First-principles data

When Rb2SmScTe4 (R-3m) is calculated with PBEsol, the volume of the unit cell (hexagonal axes, Z = 3) is 842.4 Å³.

We ran SevenNet-0 (machine-learned potential) on Fe₂Hf (Fd3̄m) and found that its conventional cell volume (24 atoms) is 343.0 Å³.

We ran HSE12s on Ta₂V₃ (Fmmm) and found that its unit cell volume is 303.7 Å³ and its number of atoms in the cell is 20.

When CdF₆Mo (R3̄) is calculated with r2SCAN+U, the volume of the conventional unit cell (hexagonal axes) is 354.2 Å³, the number of atoms in the cell is 24 and the volume per atom is 14.76 Å³.

We ran PBEsol on MnGe4 (Im-3m) and found that its unit cell volume is 177.9 Å³ and its number of formula units Z is 2.

We ran PBEsol on La4PdAg3 (P4/mmm) and found that its unit cell volume (8 atoms) is 205.4 Å³.

We ran PBE on CdCsSe₃Tb (Cmcm) and found that its unit cell volume is 792.5 Å³ and its number of formula units Z is 4.

We ran r²SCAN on ClNSr₂ (R3̄m) and found that its unit-cell volume (hexagonal axes) is 276.4 Å³ and its number of atoms in the cell is 12.

We ran r²SCAN on Ag₂CoO₂S₂Sr₂ (I4/mmm) and found that its unit cell volume (Z = 2) is 308.1 Å³.

When CuPt-ordered In2PAs (R3m) is calculated with GFN1-xTB (tight binding), the volume of the conventional unit cell (hexagonal axes) is 326.9 Å³ and the number of formula units Z is 3.

We ran r²SCAN on Ba₂O₃Pd (Immm) and found that its conventional cell volume is 210.0 Å³ and its number of formula units Z is 2.

We ran PBEsol on SnPtS4 (I41md) and found that its volume of the unit cell (Z = 4) is 494.5 Å³.

We ran optB88-vdW on CdO₅SiSn (C2/c) and found that its unit cell volume (32 atoms) is 400.5 Å³.

We ran PBEsol on AlF₆NiTl (P312) and found that its volume of the unit cell is 137.2 Å³ and its number of formula units Z is 1.

When Mg₄O₅Sr (C2/m) is calculated with r²SCAN, the unit cell volume (20 atoms) is 224.9 Å³ and the volume per atom is 11.25 Å³.

When NaO₉Rb₂Ta₃ (P3̄m1) is calculated with HISS+SOC, the unit cell volume is 189.2 Å³ and the number of formula units Z is 1.

We ran PBE on Co₆MoNb (P6̄m2) and found that its unit cell volume is 93.81 Å³ and its number of formula units Z is 1.

When BiK₂Mg₂Sb (P4mm) is calculated with MACE-MPA-0 (machine-learned potential), the cell volume is 202.2 Å³, the number of formula units Z is 1 and the volume per atom is 33.70 Å³.

We ran SevenNet-l3i5 (machine-learned potential) on B₄CoCr₃FeMo (Pm) and found that its unit cell volume is 92.94 Å³ and its number of atoms in the cell is 10.

We ran PET-OMAD-S (machine-learned potential) on Nb₂TaTi (Pmmm) and found that its unit cell volume (Z = 1) is 68.86 Å³.

When Co₃Ir₅Mo₈ (Fmm2) is calculated with r²SCAN, the conventional cell volume (Z = 4) is 900.9 Å³.

We ran MS0 on H₆RhY (R3̄m) and found that its volume of the conventional unit cell (hexagonal axes, 24 atoms) is 197.9 Å³ and its volume per atom is 8.245 Å³.

We ran PBE on As₂GaIn₃Sb₂ (Cm) and found that its cell volume V is 498.8 Å³, its number of formula units Z is 2 and its volume per atom is 31.17 Å³.

When CuFe₂Ge (P6₃/mmc) is calculated with r²SCAN, the volume of the unit cell (Z = 2) is 106.2 Å³ and the volume per atom is 13.27 Å³.